Simulation summary

Task: estimate the r2SCAN meta-GGA result for YAu$_{2}$Sn [#225].
Answer: DOS at the Fermi level 0.31 per eV per atom

Q: What does r²SCAN+rVV10 give for Bi$_{2}$AlS$_{4}$Cl [#12]?
A: The avg. Bader vol. (Bi) is 21.4 Å³, the avg. Bader vol. (Al) is 5.0 Å³, the avg. Bader vol. (S) is 26.0 Å³ and the avg. Bader vol. (Cl) is 26.8 Å³.

Q: What does WC give for the (1 0 0) V$_{5}$Al$_{3}$ surface [#119] (3.7 Å slab) (remark: doubtful: it includes the strain energy of another functional's geometry)?
A: The surface energy σ is 2.46 J/m².

Q: What does HSE06+SOC give for holes in ZnIn2SeS3 [P1]?
A: The (PF/τ)_max (300 K) is 10 ×10¹⁰ W/(m K² s), the (PF/τ)_max (600 K) is 35 ×10¹⁰ W/(m K² s) and the (PF/τ)_max (900 K) is 60 ×10¹⁰ W/(m K² s).